Formula  Symmetry  Functional  Result
Sr2Pt3GeSi4  P-4m2  r²SCAN  quadrupole coupling size (Ge) 72.0 MHz; highest NQR line (Ge) 12.0 MHz
BaRu(BO3)2  R-3  r²SCAN  quadrupole coupling size (Ru) 234 MHz; highest NQR line (Ru) 70.2 MHz; field gradient Vzz (B) 2.67 ×10²¹ V/m²; field gradient's asymmetry (B) 0.00; quadrupole coupling size (B) 2.62 MHz; highest NQR line (B) 1.31 MHz
Ca2MgTcO6  P21/c  r²SCAN  quadrupole coupling size (Mg) 4.01 MHz; highest NQR line (Mg) 1.18 MHz; field gradient Vzz (Tc) 8.99 ×10²¹ V/m²; field gradient's asymmetry (Tc) 0.30; quadrupole coupling size (Tc) 28.0 MHz; highest NQR line (Tc) 4.64 MHz
C7H5KOS  C2/c  r²SCAN+rVV10  quadrupole coupling size (O) 9.23 MHz; highest NQR line (O) 2.74 MHz; field gradient Vzz (S) 17.4 ×10²¹ V/m²; field gradient's asymmetry (S) 0.78; quadrupole coupling size (S) 29.3 MHz; highest NQR line (S) 16.0 MHz
LaGaSi  Pmma  r²SCAN  quadrupole coupling size (Ga) 7.37 MHz; highest NQR line (Ga) 3.69 MHz; field gradient Vzz (Si) 2.80 ×10²¹ V/m²; field gradient's asymmetry (Si) 0.84
CuGaTeS  Cc  r²SCAN  quadrupole coupling size (Ga) 2.63 MHz; highest NQR line (Ga) 1.34 MHz; field gradient Vzz (Te) -29.7 ×10²¹ V/m²; field gradient's asymmetry (Te) 0.59; field gradient Vzz (S) 6.93 ×10²¹ V/m²; field gradient's asymmetry (S) 0.94
Ba3HfNb4O15  P4bm  r²SCAN  quadrupole coupling size (Nb) 65.7 MHz; highest NQR line (Nb) 10.9 MHz
K2CuVCl6  C2  r²SCAN+U+rVV10  quadrupole coupling size (Cu) 8.21 MHz; highest NQR line (Cu) 4.30 MHz; field gradient Vzz (V) -7.07 ×10²¹ V/m²; field gradient's asymmetry (V) 0.37; quadrupole coupling size (V) 8.89 MHz; highest NQR line (V) 1.88 MHz
Zr3RuAl3Si2  P-62m  r²SCAN  quadrupole coupling size (Ru) 20.9 MHz; highest NQR line (Ru) 6.28 MHz; field gradient Vzz (Al) -2.56 ×10²¹ V/m²; field gradient's asymmetry (Al) 0.47; quadrupole coupling size (Al) 9.09 MHz; highest NQR line (Al) 2.62 MHz
La2InN  Cmcm  r²SCAN  quadrupole coupling size (N) 0.601 MHz; highest NQR line (N) 0.498 MHz
TlCaScCl6  P-31c  r²SCAN+rVV10  quadrupole coupling size (Cl) 9.18 MHz; highest NQR line (Cl) 5.07 MHz
Ba2Pt3ZnSn4  P-4m2  r²SCAN  quadrupole coupling size (Zn) 6.33 MHz; highest NQR line (Zn) 1.90 MHz